Computed values

Q: What does r2SCAN give for orthorhombic Au₅CuSc₆ (Cmmm)?
A: The L* value is 65, the a* coordinate in CIELAB color space is 17, the CIELAB yellow-blue coordinate b* is 9 and the C*_ab is 19.

Q: What does r2SCAN give for tetragonal Co₆Fe (I4/mmm)?
A: The L* value is 75, the a* coordinate in CIELAB color space is -2, the CIELAB yellow-blue coordinate b* is -5 and the C*_ab is 5.

Q: What does r2SCAN give for orthorhombic Ga₂Ru₃Mn (Cmmm)?
A: The L* value is 73, the a* coordinate in CIELAB color space is 5, the CIELAB yellow-blue coordinate b* is -5 and the C*_ab is 7.

Task: estimate the r2SCAN result for monoclinic Sn₂Zn₂Ba₃ (C2/m).
Answer: L* value 73, a* coordinate in CIELAB color space -3, CIELAB yellow-blue coordinate b* 5 and C*_ab 6

Task: estimate the r2SCAN result for Sc4Ga2Al5 (P2/m).
Answer: L* value 78, a* coordinate in CIELAB color space 0.00, CIELAB yellow-blue coordinate b* -1 and C*_ab 1

Q: What does r2SCAN give for tetragonal Al₂Pd₉Sr (I4₁/amd)?
A: The L* value is 79, the a* coordinate in CIELAB color space is -1, the CIELAB yellow-blue coordinate b* is 3 and the C*_ab is 3.

Task: estimate the r2SCAN+rVV10 result for hexagonal LaP (P6₃/mmc).
Answer: L* value 64, a* coordinate in CIELAB color space 0.00, CIELAB yellow-blue coordinate b* -3 and C*_ab 3

Q: What does r2SCAN give for Sr2Ga3Si (P-6m2)?
A: The L* value is 67, the a* coordinate in CIELAB color space is 4, the CIELAB yellow-blue coordinate b* is -14 and the C*_ab is 14.